Calculated properties

compound; space group; system; measured; functional; theoretical band gap [eV]
Cu3TaNbO8; P1, No. 1; -; -; HSE; 3.29
In3AsTeSe2; Cm; -; -; HSE; 1.15
Sn2HfGeN4; Cm, No. 8; -; -; HSE; 1.84
AmOS; Cmce, No. 64; -; -; HSE; 2.01
K3TaSeTe3; R3m; -; -; DSH; 2.71
SrZnAl; Pnma, No. 62; -; -; r²SCAN; 0.00
RuCrAs2; Pmc2_1, No. 26; -; -; HSE; 0.00
Li2Ba6Ti16O39; C2/m, No. 12; -; -; r2SCANh; 3.78
Mg3Ni3PdO8; R-3m, No. 166; -; -; HSE; 3.27
Ca2AlRhO6; C2/m, No. 12; -; -; HSE; 0.53
CsCuBe2F8; R-3, No. 148; -; -; r²SCAN; 1.74
Ba4FeTaO8; Cmmm, No. 65; -; -; HSE; 3.18
CaY2Ru(110) surface; P4/mmm, No. 123; film 7.2 angstroms in thickness; -; HISS; 0.00
Mg4ZnS4Se; R3m, No. 160; -; -; HSE; 3.29
ZrPt2S6; C2/m, No. 12; -1% uniaxial deformation along [010]; -; HSE06+D3; 1.88
ThSiS; I4/mmm, No. 139; -; -; HSE; 0.00
TiF3; Cmmm, No. 65; -; -; GW (G0W0 from HSE06); 5.31
A15 V3Pd; Pm-3n; -; band gap = 0 eV (A15, a metal, no gap); GGA-PBEsol; 0.00
BaY2S3; P-3m1; -; -; HSE; 0.00
CuAl0.5In0.5S2; I-42d, No. 122; configurationally random alloy; -; HSE; 1.94
Sr2VO4Cl; Pbcm, No. 57; -; -; HSE; 5.30
Na3InCl6; P-31c, No. 163; -; -; r2SCAN+rVV10; 4.55
Cr23C6; Fm-3m, No. 225; -; band gap = 0 eV (metallic, no gap); HSE; 0.00
TiCr5; C2/m, No. 12; lattice fixed to that of TiV5; -; OFR2; 0.00